Calculated properties

monoclinic Al1 As1 Ga3 Sb3 (space group Cm) by DFT (LDA) -> cell volume V 423.2 Å³, number of atoms in the cell 16, volume per atom 26.45 Å³
tetragonal Ge1 Ni2 Pd1 (space group P4/mmm) by r2SCAN+rVV10 -> cell volume V (Z = 1) 48.79 Å³, volume per atom 12.20 Å³
L12 TiPt₃ (space group Pm3̄m) by PET-OMat-S (machine-learned potential) -> cell volume V (Z = 1) 61.40 Å³
CsCl-type RuAl by hybrid DFT (HSE06) -> cell volume V (2 atoms) 26.26 Å³, volume per atom 13.13 Å³
tetragonal Cd3 S1 Se2 (space group I4̄m2) by Stillinger-Weber (force field) -> cell volume V (Z = 2) 320.5 Å³, volume per atom 26.71 Å³
rhombohedral Ga1 In1 O3 (space group R32) by DFT (r2SCAN) -> cell volume V (hexagonal axes) 334.4 Å³, number of formula units Z 6, volume per atom 11.15 Å³
Ni6WO12 (space group R-3) by PBE+U -> cell volume V (hexagonal axes, Z = 3) 585.4 Å³
tetragonal Cu1 Ga1 Pd2 (space group P4/mmm) by hybrid DFT (HSE06) -> cell volume V 55.59 Å³, number of formula units Z 1
rhombohedral Al1 Ga4 N6 P1 (space group R3) by DFT-PBEsol -> cell volume V (hexagonal axes, 36 atoms) 403.2 Å³
CrB-type ZrPd by r2SCAN+rVV10 -> cell volume V (8 atoms) 150.6 Å³
monoclinic C₈H₆Te₂ (space group P2₁/c) by HSE06+D3 -> cell volume V (Z = 2) 449.0 Å³
Ba3HfSn2O9 (space group P-3m1) by DFT-PBEsol -> cell volume V (Z = 1) 211.4 Å³, volume per atom 14.09 Å³
tetragonal Br4 Cu1 Ga1 (space group I4̄) by DFT-PBE -> cell volume V (Z = 2) 401.9 Å³
monoclinic Co1 O6 P2 (space group C2/c) by DFT (r2SCAN) -> cell volume V (72 atoms) 849.6 Å³, volume per atom 11.80 Å³
InAlO3 (space group C2/m) by MACE-MPA-0+D3(BJ) (machine-learned potential) -> cell volume V 220.2 Å³, number of formula units Z 4, volume per atom 11.01 Å³
cubic Os1 Ti1 W2 (space group F4̄3m) by DFT-PBE -> cell volume V 247.7 Å³, number of atoms in the cell 16, volume per atom 15.48 Å³
KCuTe (space group P63/mmc) by DFT (r2SCAN) -> cell volume V 171.8 Å³, number of formula units Z 2, volume per atom 28.64 Å³
ZnPb (space group Pm-3m) by MACE-MPA-0 (machine-learned potential) -> cell volume V (Z = 1) 48.78 Å³, volume per atom 24.39 Å³
tetragonal Ru2 Ta1 V1 (space group P4/mmm) by DFT-PBEsol -> cell volume V 57.56 Å³, number of formula units Z 1, volume per atom 14.39 Å³
monoclinic Cs3 Er1 S3 (space group C2/m) by r2SCAN+rVV10 -> cell volume V 1097 Å³, number of atoms in the cell 28, volume per atom 39.17 Å³
tetragonal Cr1 Ni2 Pd1 (space group P4/mmm) by DFT (r2SCAN) -> cell volume V 49.26 Å³, number of formula units Z 1, volume per atom 12.32 Å³
tetragonal Hf3 La2 N1 Te2 (space group I4/mmm) by DFT (r2SCAN) -> cell volume V 790.4 Å³, number of formula units Z 4, volume per atom 24.70 Å³
orthorhombic Ca2 O4 Pt1 (space group Cmmm) by DFT (r2SCAN) -> cell volume V (Z = 2) 203.5 Å³, volume per atom 14.54 Å³
Mn2PtNi9 (space group P4/mmm) by DFT-PBE -> cell volume V (Z = 1) 140.3 Å³
orthorhombic Al6 Sc1 Y2 Zn6 (space group Fmmm) by hybrid DFT (HSE06) -> cell volume V (Z = 4) 1088 Å³
orthorhombic Ca1 O2 Zn1 (space group Pnma) by DFT (r2SCAN) -> cell volume V 190.2 Å³, number of formula units Z 4
rhombohedral Ir3 La1 (space group R3̄m) by DFT (LDA) -> cell volume V (hexagonal axes) 645.8 Å³, number of atoms in the cell 36, volume per atom 17.94 Å³
Cr5NiRh6 (space group Immm) by DFT (r2SCAN) -> cell volume V (Z = 2) 319.2 Å³
rhombohedral Al2 C3 Ga2 (space group R3̄m) by DFT-PBE -> cell volume V (hexagonal axes) 256.8 Å³, number of formula units Z 3
monoclinic Cd2 Pb4 Se3 Te3 (space group Cm) by SOGGA -> cell volume V (24 atoms) 677.1 Å³, volume per atom 28.21 Å³
monoclinic Hf1 S4 Ti1 (space group P2₁/m) by DFT-PBE -> cell volume V 228.3 Å³, number of formula units Z 2
cubic Mg1 Mo3 (space group Pm3̄n) by hybrid DFT (HSE06) -> cell volume V 124.1 Å³, number of formula units Z 2, volume per atom 15.51 Å³